Within DFT-PBEsol, ZrTiZn [I4mm] is found to have a unit cell volume of 106.2 Å³, a number of formula units Z of 2 and a volume per atom of 17.70 Å³.
rhombohedral Fe3TiHfAs2 [R3m] was studied in DFT-PBEsol, where its cell volume V (hexagonal axes) equals 280.3 Å³ and its number of atoms in the cell equals 21.
IrPt3 [P4/mmm] was studied in MACE-MPA-0 (machine-learned potential), where its unit cell volume (Z = 1) equals 61.29 Å³ and its volume per atom equals 15.32 Å³.
orthorhombic TiO2 [Pnma] was studied in PET-MAD-S 1.6 (machine-learned potential), where its unit-cell volume (Z = 4) equals 191.4 Å³.